DFT results

SCAN+rVV10 gives MgY2ScO in P4/mmm a unit cell volume (Z = 1) of 104.1 Å³ and a volume per atom of 20.83 Å³.
DFT-r2SCAN gives La₅AgTi₂O₇S₅ in Pnma, orthorhombic a conventional cell volume of 1435 Å³ and a number of atoms in the cell of 80.
r2SCAN+rVV10 predicts that CsCr₂F₆ in P2₁2₁2₁, orthorhombic has a cell volume of 543.2 Å³, a number of formula units Z of 4 and a volume per atom of 15.09 Å³.
DFT-r2SCAN gives CuZnGeO₄ in Pccm, orthorhombic a unit cell volume (Z = 2) of 177.7 Å³.
DFT-PBE gives rocksalt silver(I) chloride in Fm3̄m, cubic a cell volume V of 176.1 Å³, a number of atoms in the cell of 8 and a volume per atom of 22.01 Å³.
DFT-r2SCAN gives Sr₂Mg₂SiGe in P4mm, tetragonal a volume of the unit cell of 155.9 Å³, a number of formula units Z of 1 and a volume per atom of 25.99 Å³.
DFT-r2SCAN gives magnesium dimolybdate (MgMo₂O₇) in Pa3̄, cubic a volume of the conventional unit cell (Z = 4) of 712.0 Å³.
DFT-PBEsol predicts that Pd4In3 in R-3 has a unit cell volume (hexagonal axes, 42 atoms) of 705.5 Å³ and a volume per atom of 16.80 Å³.
DFT-PBEsol gives germanium(IV) sulfide-II a unit cell volume of 281.7 Å³ and a number of formula units Z of 4.
DFT-r2SCAN predicts that Li2La2Ti3O10 in I4/mmm has a unit cell volume of 391.0 Å³ and a number of atoms in the cell of 34.
DFT-PBEsol predicts that Ga2AlBAs4 in Cm has a volume of the conventional unit cell of 323.0 Å³ and a number of atoms in the cell of 16.
MACE-MPA-0 (machine-learned potential) predicts that ScSn₂TaO₆ in Fm3̄m, cubic has a unit-cell volume (Z = 4) of 545.9 Å³ and a volume per atom of 13.65 Å³.
DFT-r2SCAN gives KCuMgS2 in I-4m2 a cell volume V (10 atoms) of 211.8 Å³.
DFT-PBEsol gives ZrNbBi in I4/mmm a cell volume V of 261.8 Å³ and a number of formula units Z of 4.
DFT-PBEsol predicts that RbAu₃Te₂ in P3̄m1, trigonal has a volume of the conventional unit cell of 191.6 Å³ and a number of formula units Z of 1.
r2SCAN+rVV10 predicts that AuGeTe in P3m1 has a unit cell volume (Z = 1) of 67.17 Å³.
DFT-PBEsol gives EuLa₂O₄I in P4/mmm, tetragonal a volume of the conventional unit cell (Z = 1) of 156.7 Å³.
MACE-MPA-0+D3(BJ) (machine-learned potential) predicts that Ag₂MgGeS₄ in C2, monoclinic has a cell volume of 352.7 Å³ and a number of atoms in the cell of 16.
EAM (force field) gives Pd₄PtAg₄ in I4/mmm, tetragonal a cell volume of 280.0 Å³ and a number of atoms in the cell of 18.
DFT-r2SCAN gives K₂NaTlO₃ in P2₁/c, monoclinic a unit cell volume of 523.6 Å³, a number of formula units Z of 4 and a volume per atom of 18.70 Å³.
DFT-r2SCAN predicts that Y₂ScN₃ in P3̄m1, trigonal has a cell volume V of 81.36 Å³ and a number of atoms in the cell of 6.
r2SCAN+rVV10 predicts that CsMgI3 in P63/mmc has a unit cell volume of 400.7 Å³ and a number of formula units Z of 2.
PET-OMat-S (machine-learned potential) gives beta′-AgZn in Pm3̄m, cubic a unit cell volume (Z = 1) of 32.29 Å³ and a volume per atom of 16.14 Å³.
r2SCAN+D3(BJ)-ATM predicts that ZrTi2Nb6 in Fmmm has a cell volume V (Z = 4) of 653.7 Å³.
SevenNet-l3i5 (machine-learned potential) gives SrZrSi₂O₇ in C2, monoclinic a cell volume V (Z = 2) of 293.9 Å³.
DFT-r2SCAN gives Hf₂Ni₃Si₄ in Cmce, orthorhombic a unit cell volume (36 atoms) of 477.4 Å³ and a volume per atom of 13.26 Å³.
DFT-r2SCAN predicts that V4Al3 in I4/mmm has a volume of the unit cell of 198.6 Å³, a number of atoms in the cell of 14 and a volume per atom of 14.19 Å³.
DFT-HSE06 gives orthorhombic SiSe2 in Ibam a cell volume (12 atoms) of 444.1 Å³.
SevenNet-0 (machine-learned potential) predicts that La2YIn3Se6 in C2/m has a unit cell volume (24 atoms) of 736.8 Å³.
DFT-r2SCAN predicts that NbRhSn half-Heusler has a unit-cell volume (Z = 4) of 234.8 Å³.
SCAN predicts that CrZrHfN3 in I4mm has a cell volume V (12 atoms) of 132.7 Å³.
DFT-PBEsol predicts that Ti₃C₂O in C2/m, monoclinic has a volume of the conventional unit cell of 235.1 Å³, a number of formula units Z of 4 and a volume per atom of 9.795 Å³.